Computed values

Q: What does DFT (r2SCAN) give for LaIr3Ge2 (space group P6/mmm)?
A: The plasma energy is 4.94 eV, the square root of the mean-square Fermi velocity is 8.03 ×10⁵ m/s, the ρ_0 × λ is 17.5 ×10⁻¹⁶ Ω m², the ħω_p,min is 2.93 eV, the ħω_p (max) is 7.50 eV and the ρ_0λ along the best axis is 8.39 ×10⁻¹⁶ Ω m².